Simulation summary

We ran r2SCAN meta-GGA on the rubidium neodymium chromium oxide RbNdCr$_2$O$_8$ (P$\bar{3}$m1, no. 164) (remark: 4f levels left out) and found that its calculated band gap E$_g$ is 3.0 eV.
When Rh₄NiIrAl₆ (I4/mmm) is calculated with HSE03, the calculated band gap E$_g$ is 0.0 eV.